DFT results

lanthanum yttrium selenide LaYSe3 in Pnma, (100) slab, Se-terminated, with Se and La beneath, from the bulk band edges
functional: r2SCAN+rVV10
surface electron affinity χ: 5.21 eV

BiScTeO6 in P-31c, (10-10) slab, terminated by Sc (out of ScTe), with 2 O, 2 O, Te (out of ScTe) and 2 O beneath, from the bulk band edges
functional: HSE06
surface electron affinity χ: 2.71 eV

C10H18N2O7 in Pc, (010) surface, ending in H (out of CHO) over O (out of CO), HO (out of H2O), H (out of H2O), CH, C (out of CO), CO (out of CHO) and C, from the bulk band edges
functional: r2SCAN+rVV10
surface electron affinity χ: 1.59 eV

holmium copper sulfide HoCuS2 in Pnma, (100) slab, CuS-terminated, with Ho beneath, from the bulk band edges
functional: HSE06
remark: 4f levels left out
surface electron affinity χ: 4.16 eV

Sr2Sb2Te, (101)-oriented film, slab thickness of about 12 Å, indexed in the ordered cell, Sb atoms nearest the surface replaced with Bi
functional: HSEsol+SOC
electron affinity χ: 2.33 eV

Re3S4Br in P2_1/c, (001) slab, S-terminated, with ReS2 beneath, from the bulk band edges
functional: r²SCAN
surface electron affinity χ: 4.22 eV

ordered Ga0.5Al0.5BP2 in Cm, (010) slab, 7.0 Å thick
functional: PBEsol
surface electron affinity χ: 4.82 eV

ordered PtSe1.5Te0.5 in P2_1/m, atomically thin sheet, 1-layer-thick film
functional: LDA
surface electron affinity χ: 5.06 eV

cesium sodium manganese fluoride Cs2NaMnF6 in C2/m, (001) slab, terminated by a half layer of Na, with Cs beneath, from the bulk band edges
functional: HSE06
surface electron affinity χ: 2.02 eV

columbite-type magnesium metavanadate, (110) slab, O-terminated, with O and V beneath, from the bulk band edges
functional: HSE06
surface electron affinity χ: 5.81 eV

KCdGeAs2 in P-1, (010) surface, ending in Cd over 2 As, from the bulk band edges
functional: HSE06
surface electron affinity χ: 2.72 eV

CdC12N2H10Br2 in P-1, (100) slab, Br-terminated, with H beneath, from the bulk band edges
functional: HSE06
surface electron affinity χ: 4.28 eV

cesium potassium terbium chloride Cs2KTbCl6 in Fm-3m, (100) slab, terminated by a half layer of Cs, with Cl beneath, from the bulk band edges
functional: r2SCAN+rVV10
remark: 4f levels left out
surface electron affinity χ: 0.69 eV

β-boron trioxide, (110) slab, BO-terminated, with O beneath, from the bulk band edges
functional: HSE06
surface electron affinity χ: -1.40 eV

half-Heusler TaRhSn, (331) slab, terminated by a half layer of Ta, with Rh beneath, from the bulk band edges
functional: r²SCAN
surface electron affinity χ: 3.92 eV

cadmium tin arsenide Cd2SnAs4 in Pnma, (001) slab, terminated by 2 As, with 2 Cd beneath, from the bulk band edges
functional: r2SCAN+rVV10
surface electron affinity χ: 4.31 eV